{"formula": "MgNi6Al8", "sg": "R-3", "xc": "DFT (r2SCAN)", "plasma frequency ωp [eV]": 4.88, "Fermi velocity vF (rms) [×10⁵ m/s]": 6.66, "product of electrical resistivity ρ and carrier mean free path λ [×10⁻¹⁶ Ω m²]": 14.6, "plasma frequency along the direction where it is lowest [eV]": 4.33, "plasma frequency along the direction where it is highest [eV]": 5.13, "figure of merit ρλ along the optimal transport axis [×10⁻¹⁶ Ω m²]": 13.4}
{"formula": "Th2AlSi2", "sg": "Immm", "xc": "DFT (r2SCAN)", "plasma frequency ωp [eV]": 4.17, "Fermi velocity vF (rms) [×10⁵ m/s]": 5.34, "product of electrical resistivity ρ and carrier mean free path λ [×10⁻¹⁶ Ω m²]": 16.4, "plasma frequency along the direction where it is lowest [eV]": 3.70, "plasma frequency along the direction where it is highest [eV]": 4.90, "figure of merit ρλ along the optimal transport axis [×10⁻¹⁶ Ω m²]": 13.5}
{"formula": "Ti2Rh9Sn", "sg": "P4/mmm", "xc": "DFT (r2SCAN)", "plasma frequency ωp [eV]": 4.49, "Fermi velocity vF (rms) [×10⁵ m/s]": 3.80, "product of electrical resistivity ρ and carrier mean free path λ [×10⁻¹⁶ Ω m²]": 10.1, "plasma frequency along the direction where it is lowest [eV]": 3.46, "plasma frequency along the direction where it is highest [eV]": 4.93, "figure of merit ρλ along the optimal transport axis [×10⁻¹⁶ Ω m²]": 8.54}
{"formula": "Y4Ni4Al", "sg": "C2/m", "xc": "DFT (r2SCAN)", "plasma frequency ωp [eV]": 3.23, "Fermi velocity vF (rms) [×10⁵ m/s]": 3.14, "product of electrical resistivity ρ and carrier mean free path λ [×10⁻¹⁶ Ω m²]": 16.1, "plasma frequency along the direction where it is lowest [eV]": 2.44, "plasma frequency along the direction where it is highest [eV]": 4.21, "figure of merit ρλ along the optimal transport axis [×10⁻¹⁶ Ω m²]": 10.4}